First-principles data

Calculations on Ba3CaPa2N6 [C2/m] with r²SCAN yield an E_hull of 27 meV atom⁻¹, a crystal binding energy relative to isolated atoms of 5.50 eV/atom, a ρ of 7.54 g/cm3 and a ΔHf (incl. SOC) of -1.378 eV/atom. With DD-RSH-CAM, we obtain for a native silicon interstitial (Si_i) in SrSi7N10 [Pc, no. 7] a trap level Et − Ev (+/0) of 4.33 eV, a donor ionization energy (+/0) of 2.00 eV, a trap level Et − Ev (0/2-) of 5.10 eV, a trap depth Ec − Et (0/2-) of 1.23 eV, a trap level Et − Ev (2-/4-) of 5.62 eV and a trap depth Ec − Et (2-/4-) of 0.71 eV. Calculations on RhNbO4 (rhodium niobium oxide) [C2/m, no. 12] with r²SCAN yield an EFG Vzz (Rh) of 2.14 ×10²¹ V/m², a Rh-site field-gradient asymmetry parameter of 0.13, an EFG Vzz (Nb) of -2.54 ×10²¹ V/m², a Nb-site field-gradient asymmetry parameter of 0.44, a magnitude of CQ(Nb) of 19.6 MHz and a frequency of the uppermost Nb NQR line of 3.22 MHz. Calculations on IrCo3Sb4TeSe3 [R3, no. 146] with optB88-vdW+U yield a mh* (harmonic average over directions) of 0.284 mₑ. With r²SCAN, we obtain for Fe2PdSi2 (iron palladium silicide) [C2/m, no. 12] a ρ of 6.74 g/cm3, a formation energy ΔEcp relative to the most competing phases of 245 meV atom⁻¹ and a crystal binding energy relative to isolated atoms of 4.69 eV/atom. Calculations on Y8Ag2In [C2/m] with r²SCAN yield an elastic tensor component C11 of 85.0 GPa, an elastic tensor component C12 of 28.9 GPa, an elastic tensor component C13 of 40.0 GPa, an elastic tensor component C22 of 91.0 GPa, an elastic tensor component C23 of 38.6 GPa and an elastic tensor component C33 of 80.4 GPa. Calculations on Pt3Al [Pm-3m] (+2% biaxial strain in the (111) plane) with HSE06 yield a calculated electronic band gap of 0.00 eV. With HISS+SOC, we obtain for VW2N3 (vanadium tungsten nitride) [Cm, no. 8] a calculated electronic band gap of 0.00 eV. Calculations on AgZn5Al2 [Pbam] with r²SCAN yield a Drude plasma energy ħΩ_p of 9.33 eV, a root-mean-square Fermi velocity of 13.1 ×10⁵ m/s, a product of electrical resistivity ρ and carrier mean free path λ of 7.75 ×10⁻¹⁶ Ω m², a minimum plasma energy ħω_p of 7.99 eV, a largest principal plasma frequency of 10.17 eV and a best-axis ρλ of 6.84 ×10⁻¹⁶ Ω m². With r2SCAN+U, we obtain for Rb2HgPu3O12 (rubidium mercury plutonium oxide) [P-1, no. 2] a total ms (with SOC) of 1.88 μB per formula unit. With r²SCAN, we obtain for the (001) facet of HfTi2O (hafnium titanium oxide) [Cmmm, no. 65] an E_vac − EF of 3.65 eV. With r2SCAN+rVV10, we obtain for Rb3Tl2Br5 [C2/m] a formation enthalpy of -1.55 eV/atom. Calculations on the Fe-Co-Mn-Ni compound Fe6CoMn2Ni3 [P4mm, no. 99] (in the unit cell of Fe6CoPt2Ni3) with r²SCAN yield a magnetic moment of 2.32 μB per atom. Calculations on a cubic PbSe(100)/sulvanite-type Cu3TaTe4(100) junction with r2SCAN+rVV10 with HSE06 band edges yield an Ev(PbSe) - Ev(Cu3TaTe4) of 0.649 eV and an Ec(PbSe) - Ec(Cu3TaTe4) of -0.673 eV. With r²SCAN, we obtain for the Ti-Co-Al compound Ti2CoAl [F-43m, no. 216] (remark: doubtful; without LO-TO splitting) a top zone-centre optical mode of 343 cm^-1. Calculations on a neutral Cu-on-Y antisite in Y2CuSe [R-3m] (28-atom cell) with LDA yield an average DOS within approximately ±0.4 eV of the Fermi level of 0.729 states/eV per atom. With r²SCAN, we obtain for the Y-Mg-Pt-Ga compound Y3Mg3Pt2Ga [P-62m, no. 189] an abs. cross section per particle volume (small sphere in water, 400–700 nm) of 20 μm²/μm³ and an abs. cross section per particle volume (small sphere in water, 700–1350 nm) of 5.5 μm²/μm³. Calculations on Rb2LiGdF6 (rubidium lithium gadolinium fluoride) [Fm-3m, no. 225] with r²SCAN yield a volume per atom of 15.9 Å^3/atom. With r2SCAN+U, we obtain for SnFeZnLaO6 [Pc, no. 7] a volume per atom of 12.3 Å^3/atom. With r²SCAN, we obtain for CdMgTeS [Pm, no. 6] (shear strain of +1.8% between the [001] and [010] directions) a min. optical phonon freq. at Γ (imag. as negative) of 26.11 cm^-1. Calculations on CeCoFe2O6 (cerium cobalt iron oxide) [Pnn2, no. 34] with r2SCAN+U yield a NN Fe–O separation of 1.93 angstrom, a NN Co–O separation of 2.01 angstrom and a NN Ce–O separation of 2.17 angstrom. With r2SCAN+rVV10, we obtain for Cs2Pd3USe6 [Fmmm] an electron density-of-states effective mass of 1.7 mₑ, a Nc at 300 K of 5.6e+19 cm^-3, a gap to the next-higher conduction band in the same spin channel of 0.09 eV, an absolute energy difference between the majority- and minority-spin conduction band edges of 0.39 eV, a hole mass of 2.6 mₑ and a m*_DOS,h of 1.4 mₑ. With MGGAC, we obtain for Sc3Sb2Se [Immm, no. 71] (uniaxial strain ∥ [100]: -3.6%) an average DOS within approximately ±0.2 eV of the Fermi level of 0.345 states/eV per atom. With r2SCAN+rVV10, we obtain for KGaPaBr6 (potassium gallium protactinium bromide) [P-31c, no. 163] a formation enthalpy of -1.50 eV/atom. Calculations on an isolated S solute atom in Ti2GeSi3 [Pmmn, no. 59] with r²SCAN (remark: it replaces Ge) yield a ΔH_sol at saturation of 2.21 eV and a change in volume on solute incorporation of -1.5 Å³ per solute atom. With r²SCAN, we obtain for CrZnTeO6 [P-31c, no. 163] an electron effective mass of 11.00 mₑ. With r²SCAN, we obtain for SrZr2O5 [Cmmm] a ρ of 5.11 g/cm3 and a crystal binding energy relative to isolated atoms of 7.00 eV/atom. With r²SCAN, we obtain for the Ca-Mg-Zn-Ga compound CaMgZnGa2 [I-4m2, no. 119] a smallest gallium–gallium separation d_min of 2.46 angstrom, a NN Mg–Ga separation of 2.67 angstrom, a NN Zn–Ga separation of 2.67 angstrom and a NN Ca–Ga separation of 3.24 angstrom. Calculations on MoSi2-type Al2Fe [I4/mmm, no. 139] with r²SCAN (remark: may be too low, without LO-TO splitting) yield a maximum phonon frequency of 480 cm^-1. Calculations on cation-ordered wurtzite WZn3N4 with HSE06 yield a BTE-calculated κ_latt in the direction of easiest heat flow at 300 K (DFT-HSE06) of 40.81 W/m-K. With PBEsol+DMFT at 600 K with U = 5 eV and a fixed double counting, we obtain for NiPd3Cu2 [P-3m1] (u: 5.0, double counting: fixed, bands: pbesol, kelvin: 600) a share of the density of states projected onto magnetic ions at the poorer gap edge in dynamical mean-field theory (0 if there is no gap or a wide band sets it) of 0.00 %. Calculations on the Cu-Au-Zn compound Cu4Au4Zn [I4/mmm, no. 139] with r²SCAN yield a formation enthalpy of -0.09 eV/atom.